First-principles data

At the DFT (r2SCAN) level, monoclinic K2PbRh2O6 (C2/m) shows an energy above hull of 0.0 meV/atom, a cohesive energy of 4.22 eV/atom, a density of 6.03 g/cm³ and a formation energy with spin-orbit coupling of -1.252 eV/atom.

At the DFT (r2SCAN) level, orthorhombic Sr2PN3 (Cmce) (at 300 kelvin) shows a lattice thermal conductivity (a) of 8.8 W/(m K), a lattice thermal conductivity (b) of 5.2 W/(m K) and a lattice thermal conductivity (c) of 6.1 W/(m K).

At the r2SCAN+SOC level, conduction electrons in monoclinic Hf2ZrNiPd3As4 (Pm) (remark: The undoped crystal's own electrons and holes change the coefficient by 10 μV/K or more up to 10²¹ per cm³ at 300 K, up to 10²¹ at 600 K and up to 10²¹ at 900 K, and the second set's often at heavier doping and lower temperature too. Those values hang on the overlap, and on giving electrons and holes the same relaxation time. r2SCAN can close a real gap. HSE06 gives these bands no gap) shows a Seebeck coefficient at 900 K (doping 1e+18 per cm³) of -4 μV/K, a Seebeck coefficient at 900 K (doping 1e+19 per cm³) of -4 μV/K, a Seebeck coefficient at 900 K (doping 1e+20 per cm³) of -9 μV/K and a Seebeck coefficient at 900 K (doping 1e+21 per cm³) of -44 μV/K.

At the DFT (r2SCAN) level, orthorhombic La2Ni2Rh (Immm) (remark: elastically unstable) shows a density of 8.46 g/cm³.

According to hybrid DFT (HSE06), rhombohedral Y2RuNi3 (R-3m) has an elastic constant C33 of 199.9 GPa, an elastic constant C44 of 37.57 GPa, a Poisson's ratio (Hill average) of 0.375, a longitudinal speed of sound in a polycrystal of 4.812 km/s, a transverse speed of sound in a polycrystal of 2.149 km/s and an elastic Debye temperature of 288.8 K.

At the DFT (r2SCAN) level, tetragonal Mg5CuAg4 (P4/mmm) shows an interband ε2 (3 eV) of 3.9 and an interband ε2 (5 eV) of 2.4.

According to r2SCAN+rVV10, C13H9BrF5N (Pc) has a volume of 11.3 Å³ per atom.

According to DFT (r2SCAN), orthorhombic zinc indate (ZnIn2O4) (Pnma) has a mean Bader charge (Zn) of 1.26 e, a mean Bader charge (In) of 1.95 e and a mean Bader charge (O) of -1.29 e.

According to r2SCAN+rVV10, Ca5Sb3O (I4/mcm) has a states at the Fermi level per eV per atom of its element (Ca 3d) of 0.18, a states at the Fermi level per eV per atom of its element (Sb 5s) of 0.020, a states at the Fermi level per eV per atom of its element (Sb 5p) of 0.59 and a states at the Fermi level per eV per atom of its element (O 2p) of 0.020.

At the hybrid DFT (HSE06) level, a (010)-oriented triclinic RbSbS2 surface (P-1) (9.2 Å thick film) shows a calculated band gap of 2.66 eV.

According to DFT (r2SCAN), cubic ordered Ga0.125Al0.875 (Fm-3m) has a mean Bader charge (Ga) of -0.93 e and a mean Bader charge (Al) of 0.13 e.

According to r2SCAN+rVV10, monoclinic Cs3Sc2CrSe6 (C2/m) has an energy above hull of 24 meV/atom, a cohesive energy of 4.15 eV/atom and a density of 5.05 g/cm³.

At the r2SCAN+rVV10 level, GeAsTeSe glass (atomic ratio Ge:As:Te:Se = 18:39:28:15) (remark: a learned potential made the glass; its conductivities tend to be high) shows a Cahill-Pohl minimum thermal conductivity at 300 K of 0.29 W/(m K), a Cahill-Pohl minimum thermal conductivity at high temperature of 0.30 W/(m K), a longitudinal speed of sound of 2.47 km/s and a transverse speed of sound of 1.35 km/s.

At the DFT (r2SCAN) level, orthorhombic BiZn2IrO8 (Cmmm) shows a mean Bader charge (Bi) of 2.54 e, a mean Bader charge (Zn) of 1.46 e, a mean Bader charge (Ir) of 2.42 e and a mean Bader charge (O) of -0.99 e.

According to DFT (r2SCAN), tetragonal Pt3Al2 (I4/mmm) has a field gradient Vzz (Al) of 0.66 ×10²¹ V/m², a field gradient's asymmetry (Al) of 0.00, a quadrupole coupling size (Al) of 2.35 MHz and a highest NQR line (Al) of 0.705 MHz.

At the r2SCAN with HSE06 band edges level, Nb3Au2 on GaP(001) (remark: this method failed its lab check) shows an electron barrier of 1.35 eV and a hole barrier of 0.88 eV.

According to r2SCAN+rVV10 shifted to the HSE06 gap, monoclinic Na3Ba2US6 (C2/m) has an onset of direct absorption at 1 per μm of 3.27 eV, a calculated onset above band gap of 0.50 eV, an onset of direct absorption at 10 per μm of 3.57 eV, a direct absorption at 589 nm of 0.00 per μm and an efficiency of an ideal solar cell 0.5 μm thick by direct absorption of 2.9 %.

According to DFT (r2SCAN), half-Heusler YAuSn has a mean Bader basin volume (Y) of 16.2 Å³, a mean Bader basin volume (Au) of 29.4 Å³ and a mean Bader basin volume (Sn) of 29.5 Å³.

At the PET-OMat-S (machine-learned potential) level, a Ti dopant on a Sn site in stannite-type copper zinc tin sulphide (1/5 substitution) shows a substitution energy of -2.26 eV.

According to DFT (r2SCAN), cubic Sr4Sb6O19 (I23) has an electron Frohlich coupling of 2.05, an electron polaron binding of 118 meV, an electron polaron mass of 0.58 m_e, a hole Frohlich coupling of 15.7 and a mean longitudinal polar phonon of 56 meV.

At the r2SCAN+SOC level, conduction electrons in rhombohedral ordered Bi2Te1.5Se1.5 (R3m) (remark: The undoped crystal's own electrons and holes change the coefficient by 10 μV/K or more up to 10¹⁹ per cm³ at 300 K, up to 10¹⁹ at 600 K and up to 10²⁰ at 900 K, and the second set's often at heavier doping and lower temperature too. Those values, of which some even have their sign reversed, hang on the gap, and on giving electrons and holes the same relaxation time. r2SCAN usually makes a gap too narrow. HSE06 gives these bands a gap of 0.17 eV) shows a Seebeck coefficient at 600 K (doping 1e+20 per cm³) of -100 μV/K.

At the DFT (LDA) level, trigonal CsScCdBr6 (P312) shows a lowest optical phonon at the zone centre (negative if imaginary) of 27.09 cm⁻¹.

At the r2SCAN+SOC level, valence-band holes in open-framework elemental silicon (Si24) (Cmcm) (remark: The undoped crystal's own electrons and holes change the coefficient by 10 μV/K or more up to 10¹⁹ per cm³ at 900 K, and the second set's often at heavier doping and lower temperature too. Those values hang on the gap, and on giving electrons and holes the same relaxation time. r2SCAN usually makes a gap too narrow. HSE06 gives these bands a gap of 1.03 eV) shows a Seebeck coefficient at 300 K (doping 1e+18 per cm³) of 398 μV/K, a Seebeck coefficient at 300 K (doping 1e+19 per cm³) of 208 μV/K and a Seebeck coefficient at 300 K (doping 1e+20 per cm³) of 65 μV/K.

At the r2SCAN+rVV10 level, triclinic ZnGa2Te3Se (P1) shows an electron effective mass of 0.22 electron masses.